formula  symmetry  case  functional  remark  top optical phonon [cm⁻¹]
V3Al4  Immm  -  HSE06 hybrid DFT  without LO-TO splitting  423
silver metaborate  C2/c  -  r2SCAN+rVV10  without LO-TO splitting  1240
Ag2CdSiSe2S2  C2  -  r2SCAN meta-GGA  without LO-TO splitting  493
GeSbSe  Pnna  -  r2SCAN+rVV10  without LO-TO splitting  304
KClF6  R-3  +1.5% uniaxial deformation along [11-20]  r2SCAN meta-GGA  without LO-TO splitting  573
FeNi2ZnN  P4/mmm  -  SevenNet-l3i5 (machine-learned potential)  without LO-TO splitting  497
Pd2CuSn4  R-3m  -1.6% biaxial strain parallel to (10-10)  DFT (PBEsol)  without LO-TO splitting  238
ZnCdSe4  P21/c  -  DFT (PBEsol)  without LO-TO splitting  261